DFT results

Crystal	Symmetry	System	Method	(PF/τ)_max (300 K, abs(S) ≥ 100 μV/K) [×10¹⁰ W/(m K² s)]
Ba3MoO6	C2/m, #12	electrons	r2SCAN + spin-orbit coupling	10